Computed values

r2SCAN predicts that ordered AgGa0.5Al0.5O2 in #164 (for T = 300 K) has a third- to second-order force ratio F_3/F_2 in percent at classical thermal displacements of 16, a percent 4-phonon contribution to τ⁻¹ of heat-carrying phonons of 12 and a percentage of κ_lat carried by phonon coherences of 1.
r2SCAN+U predicts that Sr8Fe2Ru2O13 in #12 (for T = 300 K) has a third- to second-order force ratio F_3/F_2 in percent at classical thermal displacements of 17, a percent 4-phonon contribution to τ⁻¹ of heat-carrying phonons of 5 and a percentage of κ_lat carried by phonon coherences of 13.